First-principles data

According to DFT (r2SCAN), As1 Ir1 Sb1 [P2_1/c] has a 5d orbital population per Ir atom (occupied states) of 8.0, a mean energy of the filled iridium 5d states measured from the valence band edge of -3.28 eV, a 5s orbital population per Sb atom (occupied states) of 1.6, a mean energy of the filled antimony 5s states measured from the valence band edge of -9.80 eV, a 5p orbital population per Sb atom (occupied states) of 3.1 and a mean energy of the filled antimony 5p states measured from the valence band edge of -3.87 eV.
At the r2SCAN+rVV10 level, Bi3 In5 S12 [Ia-3d] shows a 3p orbital population per S atom (occupied states) of 4.7 and a mean energy of the filled sulfur 3p states measured from the valence band edge of -1.92 eV.
According to r2SCAN+rVV10, Bi2 Br7 Tl1 [P-1] has a 6s orbital population per Tl atom (occupied states) of 2.0, a mean energy of the filled thallium 6s states measured from the valence band edge of -3.22 eV, a 6p orbital population per Tl atom (occupied states) of 0.8, a 6s orbital population per Bi atom (occupied states) of 2.0, a mean energy of the filled bismuth 6s states measured from the valence band edge of -9.46 eV and a 6p orbital population per Bi atom (occupied states) of 2.0.
At the DFT (r2SCAN) level, Li2ErTmS4 [P2/m] shows a 5d orbital population per Er atom (occupied states) of 1.9, a 5d orbital population per Tm atom (occupied states) of 1.8, a 3p orbital population per S atom (occupied states) of 4.9 and a mean energy of the filled sulfur 3p states measured from the valence band edge of -1.84 eV.
According to r2SCAN+rVV10, Au3 I8 Pd1 [C2/m] has a 4d orbital population per Pd atom (occupied states) of 9.1, an EF-referenced center of mass of the occupied Pd 4d partial DOS of -2.64 eV, a 5d orbital population per Au atom (occupied states) of 9.6, an EF-referenced center of mass of the occupied Au 5d partial DOS of -4.03 eV, a 5p orbital population per I atom (occupied states) of 5.2 and an EF-referenced center of mass of the occupied I 5p partial DOS of -3.01 eV.
At the r2SCAN+rVV10 level, Ga2 I6 Sr1 [R3] shows a 4s orbital population per Ga atom (occupied states) of 1.1, a mean energy of the filled gallium 4s states measured from the valence band edge of -6.25 eV, a 4p orbital population per Ga atom (occupied states) of 1.8, a 5p orbital population per I atom (occupied states) of 5.3 and a mean energy of the filled iodine 5p states measured from the valence band edge of -1.67 eV.
At the r2SCAN+rVV10 level, TlBiCl4 [C2/c] shows a 6s orbital population per Tl atom (occupied states) of 2.0, a mean energy of the filled thallium 6s states measured from the valence band edge of -3.00 eV, a 6p orbital population per Tl atom (occupied states) of 0.7, a 6s orbital population per Bi atom (occupied states) of 2.0, a mean energy of the filled bismuth 6s states measured from the valence band edge of -9.01 eV and a 6p orbital population per Bi atom (occupied states) of 1.8.
According to DFT (r2SCAN), O12 Sb4 Sn1 [I4/mmm] has a 5p orbital population per Sb atom (occupied states) of 1.1, a mean energy of the filled antimony 5p states measured from the valence band edge of -4.97 eV, a 2p orbital population per O atom (occupied states) of 5.0 and a mean energy of the filled oxygen 2p states measured from the valence band edge of -2.48 eV.